First-principles data

RbF3 (Pnnm) by r²SCAN+rVV10 → conventional cell volume (Z = 2) 148.2 Å³
Mo5 W2 (No. 12) by DFT-PBEsol → unit-cell volume 216.4 Å³, number of formula units Z 2